Computed values

| Crystal | Space group | Theory | Result |
|---|---|---|---|
| tetragonal CsO2 | I4/mmm, #139 | r2SCAN meta-GGA | unit cell volume 138.2 Å³; number of atoms in the cell 6 |
| MgAuAg3 | Cmcm, #63 | DFT (PBEsol) | unit cell volume (20 atoms) 336.8 Å³; volume per atom 16.84 Å³ |